1. tetragonal Co2Pt4AuNi (P4mm): EAM (force field) cell volume V 108.9 Å³, number of formula units Z 1
2. tetragonal HgCdZn (I4mm): r²SCAN+rVV10 cell volume 119.0 Å³, number of formula units Z 2, volume per atom 19.83 Å³
3. cubic Rh4Ni3PtGe4 (P-43m): PET-OMat-S (machine-learned potential) unit cell volume (Z = 1) 182.2 Å³
4. tetragonal CdO (P42/mnm): MACE-MPA-0+D3(BJ) (machine-learned potential) unit cell volume (8 atoms) 139.4 Å³, volume per atom 17.42 Å³
5. tetragonal Th3GeO8 (I-42m): HSE06 cell volume (Z = 2) 337.4 Å³
6. tetragonal Ba3Mg4Si4 (I4/mmm): PBE conventional cell volume (22 atoms) 579.5 Å³
7. rhombohedral RbRhSe2 (R-3m): PBEsol cell volume (hexagonal axes) 280.0 Å³, number of formula units Z 3
8. In2Te5(I) (Cc): PET-MAD-S 1.6+D3(BJ) (machine-learned potential) (remark: doubtful) unit cell volume 967.5 Å³, number of formula units Z 4, volume per atom 34.55 Å³
9. B2 RuGa (Pm-3m): PW91 volume of the unit cell 28.07 Å³, number of atoms in the cell 2, volume per atom 14.03 Å³
10. rhombohedral ordered BaCu3Ga0.5Al0.5 (R-3m): r²SCAN conventional cell volume (hexagonal axes) 604.2 Å³, number of atoms in the cell 30
11. Zr6C2B (P-31m): HSE12s cell volume (9 atoms) 160.5 Å³
12. tetragonal IrIn6 (P4/mmm): MACE-MPA-0 (machine-learned potential) cell volume 173.5 Å³, number of atoms in the cell 7
13. tetragonal VFe4Co (P4/mmm): r²SCAN cell volume V 71.10 Å³, number of atoms in the cell 6, volume per atom 11.85 Å³
14. Co2Fe2PtNi3 (I4mm): r²SCAN cell volume V 185.7 Å³, number of atoms in the cell 16
15. Nb2Ni (Fmmm): r²SCAN unit cell volume (Z = 4) 184.6 Å³, volume per atom 15.38 Å³
16. monoclinic Ti8AlBi2 (C2/m): r²SCAN volume of the conventional unit cell 412.1 Å³, number of atoms in the cell 22
17. rhombohedral Ti2V3Ni (R-3m): TM volume of the unit cell (hexagonal axes) 253.8 Å³, number of atoms in the cell 18
18. tetragonal Nb5In (P4/mmm): r²SCAN conventional cell volume 111.6 Å³, number of formula units Z 1
19. rhombohedral Mg3TeO6 (R-3): r²SCAN+rVV10 volume of the conventional unit cell (hexagonal axes, Z = 6) 652.2 Å³, volume per atom 10.87 Å³
20. B2 CaCd: PBE conventional cell volume (Z = 1) 56.78 Å³, volume per atom 28.39 Å³
21. monoclinic In4GaSb2As3 (Cm): LDA cell volume V 575.5 Å³, number of formula units Z 2, volume per atom 28.78 Å³
22. cubic SrCdPb6 (Fm-3m): PBE cell volume V (32 atoms) 1006 Å³, volume per atom 31.45 Å³
23. rhombohedral TlIn(BO3)2 (R-3): r²SCAN+rVV10 unit cell volume (hexagonal axes) 326.7 Å³, number of formula units Z 3
24. cubic TiMnFePt (F-43m): rVV10 volume of the unit cell (Z = 4) 227.4 Å³